Calculated properties

CsBH2F2 (P-4m2), Pmm2 order with 0% unlike pairs by SevenNet-l3i5 (machine-learned potential) => energy relative to the ordered Imm2 structure -6.534 meV atom⁻¹